Calculated properties

r2SCAN with HSE06 band edges run on Bi25GaO39 (P1), tin on the bismuth site, site 1a at 0.25 0.07 0.58, in the growth that favours it most finished: formation energy for EF in the middle of the band gap = 1.06 eV
HSE06 run on K2NiF4-type Sr2SnO4 (I4/mmm), at 3 GPa finished: conduction-band effective mass = 0.35 m₀
r2SCAN+rVV10 run on Ni5SiTe2 (I4/mmm) finished: elastic tensor component C11 = 151 GPa, elastic tensor component C12 = 8.7 GPa, elastic tensor component C13 = 33.3 GPa, elastic tensor component C33 = 58.5 GPa, elastic tensor component C44 = 36.2 GPa, elastic tensor component C66 = 46.4 GPa
HSE06 run on cubic AlAs, pair made of silicon on the aluminum site and the hydrogen interstitial finished: Eb (isolated defects minus complex) for Fermi energy at the valence band edge = -0.35 eV, Eb (isolated defects minus complex) for Fermi energy at mid-gap = 0.68 eV, Eb (isolated defects minus complex) for Fermi energy at the conduction band edge = 0.68 eV, Eb (isolated defects minus complex) for neutral pair from neutral constituents = 2.29 eV
r2SCAN+rVV10 run on Ba2ThS6 (P42/nmc) finished: hole effective mass in the ab plane = 0.65 m₀
r2SCAN shifted to the HSE06 gap + SOC run on Ge2PoO6 (P-31m) finished: long-wavelength refractive index = 2.32, ε_inf = 5.36, index of refraction n for 589 nm light = 2.46, birefringence Δn at long wavelengths = 0.048, double refraction for 589 nm light = 0.058, Abbe coefficient = 9.3
PBEsol run on CsMnSb (P4/nmm), on the lattice of RbMnSb finished: average nearest-neighbor distance ⟨dNN⟩ = 3.009 Å, average Cs-site bond length (18 nearest neighbors) = 4.041 Å
r²SCAN run on N2O (Pnma), at 2 GPa finished: theoretical lowest direct bandgap = 6.354 eV
r²SCAN run on Zr7Zn (P4/mmm) finished: orbital-resolved DOS at EF for Zr 4d (eV⁻¹ per Zr atom) = 1.08, orbital-resolved DOS at EF for Zn 3d (eV⁻¹ per Zn atom) = 0.014
r²SCAN run on Sr6Ga2Al (Immm) finished: maximum ρλ over the transport axes = 57.8 ×10⁻¹⁶ Ω m², transport spin polarization Pt = -21 %
r2SCAN+rVV10 shifted to the HSE06 gap run on C16H20CuN14 (P-1) finished: index of refraction at 589 nm along a principal axis tilted 44° from b = 1.58, principal refractive index at 589 nm (42° from a) = 1.70, n(589 nm) at 22° from c = 2.05
HSE06 run on SrIn2As2O7 (R32) finished: theoretical band-gap energy = 4.29 eV
r²SCAN run on BaYSi4N7 (P63mc), at 300 K finished: phonon frequency below which 50% of the heat is carried for a grain size of 100 nm = 95 1/cm, phonon frequency below which 90% of the heat is carried for a grain size of 100 nm = 352 1/cm
r²SCAN run on Sc4AsPTe2 (P2/m) finished: unscreened free-electron (Drude) plasma energy = 3.57 eV, minimum unscreened plasma energy over polarizations = 2.30 eV, lowest plasmon energy ħω_pl = 17.13 eV, solar-weighted absorptance of an optically thick sample = 61 %, visible light transmittance of a 10 nm film = 44 %, width of the photon-energy range with hyperbolic dispersion = 0.38 eV
r2SCAN+rVV10 shifted to the HSE06 gap run on K2PaNp2Se6 (C2/m) finished: refractive index at 589 nm normal to the ab plane = 2.18, principal refractive index at 589 nm (34° from a) = 2.69, index of refraction at 589 nm along a principal axis tilted 34° from b = 2.78
r2SCAN+rVV10 run on Bi3AsS3 (P21/m) (remark: has imaginary modes; without LO-TO splitting) finished: top zone-centre optical mode = 305 1/cm
PET-MAD-S 1.6 (machine-learned potential) run on Cd5SSeTe3 (R3m) finished: average volume per atom = 31.8 Å3/atom
PBEsol run on K2Pt8P (Amm2) finished: average volume per atom = 18.1 Å3/atom
r2SCAN+U run on Ba3Ni2O5 (Cmcm) finished: crystallographic density Dx = 5.91 g/cm³, formation energy with respect to competing phases = 54 meV/atom
r2SCAN+rVV10 shifted to the HSE06 gap run on Ga7Se10 (R32) finished: long-wavelength refractive index = 2.59, ε_inf = 6.69, index of refraction n for 589 nm light = 2.78, birefringence Δn at long wavelengths = 0.020, double refraction for 589 nm light = 0.042, threshold energy for direct absorption of 1 per micrometer = 2.67 eV
r2SCAN + SOC run on ScHfCo4 (F-43m) finished: scandium orbital moment m_orb for S ∥ a = -0.014 Bohr magnetons, hafnium orbital moment m_orb for S ∥ a = -0.022 Bohr magnetons, cobalt orbital moment m_orb for S ∥ a = 0.075 Bohr magnetons
r²SCAN run on La3Co2Ga2 (Immm) finished: n(La 5d) per atom summed over filled states = 2.2, EF-referenced center of mass of the occupied La 5d partial DOS = -1.75 eV, n(La 4f) per atom summed over filled states = 0.2, EF-referenced center of mass of the occupied La 4f partial DOS = -1.20 eV, n(Co 3d) per atom summed over filled states = 7.8, EF-referenced center of mass of the occupied Co 3d partial DOS = -1.87 eV
mBEEF run on NbV5 (C2/m) finished: DOS within ~0.4 eV of EF = 1.579 states/eV per atom
r²SCAN run on a-Ni51Si33Nb16 (remark: a learned potential made the glass) finished: dens. = 7.308 g/cm³, mean coordination number = 11.81, mean bond distance = 2.575 Å, formation energy = -0.424 eV atom⁻¹